When Y5Si2As2 (Cmce) is calculated with r²SCAN, the average Bader volume of Y is 16.7 Å^3, the average Bader volume of Si is 30.1 Å^3 and the average Bader volume of As is 34.3 Å^3.
When Li12SbAs3 (Pm-3m) is calculated with PBEsol (remark: doubtful), the direction-averaged optical dielectric constant is 9.043, the average κL at 300 K is 2.121 W/mK, the average lattice thermal conductivity of the isotopically pure crystal at 300 K is 2.131 W/mK and the orientationally averaged refractive index in the long-wavelength limit is 3.007.
When tetragonal Sm2O2Te(103)/B3 AlSb(110) is calculated with r²SCAN+rVV10, the W_sep is 0.91 J/m^2, the minimum interfacial distance is 1.82 Å and the interface dipole (ID) is -1.63 eV.
We ran r²SCAN on C40 chromium disilicide (at 300 K) and found that its median heat-carrier MFP is 39 nm, its κ-weighted median phonon speed is 4.9 km/s and its median phonon scattering time for heat-carrying modes is 8.9 ps.
We ran r²SCAN on TaZn2Ga4 (I4/mmm) and found that its plasma energy is 6.39 eV, its root mean square (RMS) electron velocity on the Fermi surface is 8.84 ×10⁵ m/s, its electrical resistivity times electron MFP is 11.1 ×10⁻¹⁶ Ω m², its minimum plasma energy ħω_p is 6.38 eV, its max. plasma freq. is 6.41 eV and its ρ0λ along the best axis is 10.8 ×10⁻¹⁶ Ω m².
We ran r²SCAN+U on the Mg_Mn + Mn_Mg antisite pair in tetragonal magnesium manganite (charge: 0) and found that its formation energy of a close antisite pair is 0.76 eV.
When WRhIr4 (Cmmm) is calculated with r²SCAN, the L* value is 86, the a* value is 0.00, the yellowness (b*) is 2 and the metric chroma C*ab is 2.
When titanium diselenide (TiSe2) (P63mc) (+0.8% biaxial strain in the (0001) plane) is calculated with optB88-vdW (remark: without LO-TO splitting), the highest-frequency Γ mode without LO–TO splitting is 293 1/cm.
We ran r²SCAN+rVV10 on InMo2O4 (P-1) and found that its shear modulus is 37 GPa and its Young's modulus E is 93 GPa.
When CrCoNiCuH4 (I-4m2) is calculated with r²SCAN, the site magnetic moment (max.) is 2.42 μB, the Js is 0.96 T, the magnitude of the spin polarisation P at the Fermi energy is 28 % and the ferromagnetic stabilization energy relative to the lowest competing magnetic order is 88 meV per magnetic atom.
We ran r²SCAN+U on MnGe(BO3)2 (R-3) and found that its net magnetic moment μ is 0.00 μB/atom.
When K3InAs2 (Ibam) is calculated with r²SCAN+rVV10 shifted to the HSE06 gap, the calculated E_onset − Eg is 0.15 eV, the direct absorption edge (α = 10 μm⁻¹) is 2.18 eV, the direct absorption coefficient at 589 nm is 7.6 per μm and the ideal solar cell efficiency for a 0.5 μm thick absorber with direct absorption only is 29.3 %.
We ran HSE06+BSE on Fr2AuScBr2Cl4 (I4/mmm) and found that its lowest direct exciton binding energy is 1.234 eV and its index of refraction n at a wavelength of 589 nm accounting for electron-hole attraction is 2.017.
When MnFePt4Ni4 (P2/m) is calculated with r²SCAN+rVV10 (remark: not the ground state), the density of electronic states g(E) within roughly 0.4 eV on either side of the Fermi level is 0.906 states/eV per atom, the spin polarization around the Fermi energy is -46.60 %, the highest spin moment of any atom is 3.649 μB and the mixing energy relative to FePt2Ni2 and MnPt2Ni2 in the R-3m structure is -1.905 meV/atom.
When Zr on In's site in In2SnO5 (Cmcm) (in the growth that favours it most) is calculated with r²SCAN with HSE06 band edges, the ΔEf(q = +1) with the Fermi energy at the VBM is -2.96 eV and the ΔEf(q = 0) with the Fermi energy at the VBM is -0.07 eV.
When methylammonium hexafluorosilicate (C2H12F6N2Si) (Pnnm) is calculated with r²SCAN+rVV10, the rate of change of the band gap with pressure is 178 meV/GPa, the calculated bandgap volume deformation potential αV is -3.05 eV, the calculated rate of change of the minimum vertical gap with the natural logarithm of volume is -3.23 eV and the inverse volume compressibility is 17.1 GPa.